Simulation summary

gallium aluminum nitride (Ga₃AlN₄) (space group No. 12) by DFT-r2SCAN => unit cell volume (32 atoms) 292.2 Å³, volume per atom 9.130 Å³
intermetallic Nb₄Ag₃ (space group No. 191) by DFT-r2SCAN => unit cell volume 124.0 Å³, number of atoms in the cell 7, volume per atom 17.72 Å³
cadmium mercury selenide (CdHg₄Se₅) (space group No. 44) by Stillinger-Weber (force field) => unit cell volume 561.1 Å³, number of formula units Z 2, volume per atom 28.06 Å³
TaSeS (space group No. 156) by r²SCAN+rVV10 => unit cell volume (Z = 1) 62.22 Å³
TiPdZn (space group P63/mmc) by DFT-r2SCAN => unit cell volume 88.44 Å³, number of formula units Z 2
lutetium magnesium telluride (Lu₂MgTe₄) (space group No. 10) by r²SCAN+rVV10 => unit cell volume (Z = 1) 213.9 Å³, volume per atom 30.56 Å³
manganese(II) metaphosphate (space group No. 121) by DFT-r2SCAN => unit cell volume 729.7 Å³, number of atoms in the cell 36
cadmium mercury selenide (CdHg₃Se₄) (space group No. 215) by PET-OMat-S (machine-learned potential) => unit cell volume (8 atoms) 244.8 Å³